DFT results

1. LaIr₄Sn₂GeSb₉ (space group P1, no. 1), temperature: 300, bands: hse06, carriers: electrons, doping: 19: derived from AMSET without the carriers' screening of phonons (r2SCAN's bands fitted to HSE06's, with spin-orbit coupling), and from the phonons' Boltzmann equation (r2SCAN+rVV10) peak figure of merit with electrons at 300 K for the calculated lattice 0.23